Compound & Symmetry & Functional & Result \\
\hline
marcasite-type As$_2$Ru & Pnnm & HSE06 with spin–orbit coupling & intrinsic electrical conductivity in the a direction divided by the relaxation time at 600 K 0.00098 ×10¹⁸ per Ω m s; intrinsic electrical conductivity in the a direction divided by the relaxation time at 900 K 0.042 ×10¹⁸ per Ω m s; undoped conductivity σ along lattice vector b divided by scattering time τ at 600 K 0.00074 ×10¹⁸ per Ω m s; undoped conductivity σ along lattice vector b divided by scattering time τ at 900 K 0.033 ×10¹⁸ per Ω m s; intrinsic electrical conductivity in the c direction divided by the relaxation time at 600 K 0.00094 ×10¹⁸ per Ω m s; intrinsic electrical conductivity in the c direction divided by the relaxation time at 900 K 0.042 ×10¹⁸ per Ω m s \\
C$_{18}$H$_{10}$O$_4$ & P-1 & r²SCAN+rVV10 shifted to the HSE06 gap & real part of the refractive index at 589 nm with the electric field 14° off the a axis 1.60; refractive index at 589 nm in a direction 33° from the b axis 2.13; index of refraction at 589 nm for light polarized 60° from the c-axis 5.56 \\
Zr-Mo-Ga compound Zr$_2$MoGa$_2$ & P4/mbm & r²SCAN & 4d-projected local density of states at the Fermi level per eV per zirconium atom 0.60; 4d-projected local density of states at the Fermi level per eV per molybdenum atom 1.14; 4s-projected local density of states at the Fermi level per eV per gallium atom 0.004; 4p-projected local density of states at the Fermi level per eV per gallium atom 0.15 \\
KAgSbSe3 & P21/m & r²SCAN+rVV10 & C$_{abs}$/V of a small sphere in water (400–700 nm) 4.7 μm²/μm³; C$_{abs}$/V of a small sphere in water (700–1350 nm) 7.9 μm²/μm³ \\